Computed values

[r²SCAN] Pd3Se2 [R32], (11-20) surface, ending in 2 Se over 2 Pd: work function φ = 5.47 eV
[HSE06] Sr₂Ag intermetallic [No. 12], (110)-oriented surface, 12.0 Å thick: work function φ = 2.51 eV
[PBEsol] RhTe2 [Pa-3], (201) surface: work function φ = 4.71 eV
[r²SCAN] Li3Ga7 [R-3m], (02-21) surface: work function φ = 3.94 eV